Al2H4BC2P2O8(PO4) in No. 2 | HSE06 hybrid DFT | unit cell volume (48 atoms) 578.4 Å³
Gd1 In3 in No. 221 | vdW-DF-cx | unit cell volume (Z = 1) 97.12 Å³